r2SCAN meta-GGA gives Sc4MgHf intermetallic [P4/mmm, #123] a volume-normalized absorption cross section of a small nanosphere in water (400–700 nm) of 23 μm²/μm³ and a volume-normalized absorption cross section of a small nanosphere in water (700–1350 nm) of 6.3 μm²/μm³. r2SCAN meta-GGA predicts that strontium magnesium platinum silicide (SrMg2PtSi) [I4mm, #107] has a volume-normalized absorption cross section of a small nanosphere in water (400–700 nm) of 18 μm²/μm³ and a volume-normalized absorption cross section of a small nanosphere in water (700–1350 nm) of 5.3 μm²/μm³. r2SCAN meta-GGA predicts that ScMg2Zn6 intermetallic [P6/mmm, #191] has a volume-normalized absorption cross section of a small nanosphere in water (400–700 nm) of 14 μm²/μm³ and a volume-normalized absorption cross section of a small nanosphere in water (700–1350 nm) of 2.6 μm²/μm³. r2SCAN meta-GGA gives Ag3Al4 intermetallic [Imm2, #44] a volume-normalized absorption cross section of a small nanosphere in water (400–700 nm) of 9.1 μm²/μm³ and a volume-normalized absorption cross section of a small nanosphere in water (700–1350 nm) of 1.8 μm²/μm³. r2SCAN meta-GGA gives palladium antimonide (Pd4Sb) [Cmmm, #65] a volume-normalized absorption cross section of a small nanosphere in water (400–700 nm) of 20 μm²/μm³ and a volume-normalized absorption cross section of a small nanosphere in water (700–1350 nm) of 5.4 μm²/μm³. r2SCAN meta-GGA gives Sr4ZnGa3 intermetallic [Imm2, #44] a volume-normalized absorption cross section of a small nanosphere in water (400–700 nm) of 28 μm²/μm³ and a volume-normalized absorption cross section of a small nanosphere in water (700–1350 nm) of 8.5 μm²/μm³. r2SCAN meta-GGA predicts that Mg2NiPd intermetallic [P4/mmm, #123] has a volume-normalized absorption cross section of a small nanosphere in water (400–700 nm) of 23 μm²/μm³ and a volume-normalized absorption cross section of a small nanosphere in water (700–1350 nm) of 4.9 μm²/μm³. r2SCAN meta-GGA predicts that TiTaRh6 intermetallic [P4/mmm, #123] has a volume-normalized absorption cross section of a small nanosphere in water (400–700 nm) of 6.5 μm²/μm³ and a volume-normalized absorption cross section of a small nanosphere in water (700–1350 nm) of 3.3 μm²/μm³.